DFT results

r²SCAN run on V5W5Cr2 (C2/m) finished: V 3d electron count per atom (filled states) = 3.9, barycentre of the filled part of the V 3d band referenced to the Fermi energy = -1.60 eV, W 5d electron count per atom (filled states) = 5.1, barycentre of the filled part of the W 5d band referenced to the Fermi energy = -2.52 eV, Cr 3d electron count per atom (filled states) = 5.2, barycentre of the filled part of the Cr 3d band referenced to the Fermi energy = -1.61 eV
PET-OMat-S (machine-learned potential) run on Co2Pd3Ni (#156) finished: heat of formation = 0.1 eV/atom
BLYP run on MgB2GeO6 (R-3) finished: calculated VBM–CBM gap = 4.1 eV
r²SCAN run on Ta3Nb3Ir2 (Pmm2) finished: B0 = 247 GPa
r²SCAN run on Sc2ZrSe4 (#12) finished: elastic constant C44 = 32.5 GPa, elastic constant C55 = 25.0 GPa, elastic constant C66 = 50.3 GPa, elastic constant C15 = -2.4 GPa, elastic constant C25 = 7.1 GPa, elastic constant C35 = 5.4 GPa
r2SCAN+rVV10 run on CoAsS (010) [Pca21] on a GaP (100) [F-43m] substrate finished: W_sep = 1.10 J/m², minimum distance across the interface d_min = 2.44 Å, interfacial dipole shift = 0.488 eV
r2SCAN shifted to the HSE06 gap run on YZr4O9 (#1) finished: index of refraction at 589 nm along a principal axis tilted 18° from a = 1.92, index of refraction at 589 nm along a principal axis tilted 40° from b = 1.94, index of refraction at 589 nm almost perpendicular to the ab-plane = 2.19
r²SCAN run on Ag2MgGaF7 (#74) finished: energy above the hull (EAH) = 0.0 meV/atom, crystal binding energy relative to isolated atoms = 4.05 eV/atom, density = 5.19 g cm⁻³
r²SCAN run on WSi2P2 (P63/mmc) finished: density = 5.59 g cm⁻³, E_hull (compound itself excluded from the hull) = 156 meV/atom, crystal binding energy relative to isolated atoms = 4.97 eV/atom
PBEsol+DMFT at 600 K with a fixed double counting, paramagnetic run on CoNi6Zn (Fm-3m), double counting: fixed, kelvin: 600 finished: DMFT-calculated electronic gap of the paramagnet = 0.0 eV, DMFT quasiparticle mass enhancement m*/mb = 2.10, Sommerfeld coefficient γ per formula unit from DMFT = 95.6 mJ/(mol K²), maximum persistent local magnetic moment along one axis in the paramagnetic state (DMFT) = 1.00 μ_B, largest single-axis instantaneous local moment from dynamical mean-field theory = 1.67 μ_B
N12 run on NaCaP (#216) finished: calculated smallest direct gap = 1.932 eV
r2SCAN+rVV10 run on LaScO3 (001) (orthorhombic perovskite structure)–Cr (110) interface (remark: this method failed a lab check: a work of adhesion's change between two substrates) finished: W_sep = 2.06 J/m², adhesion energy Wad (capped at twice the metal's surface energy) = 2.06 J/m², angle of contact = 110 degrees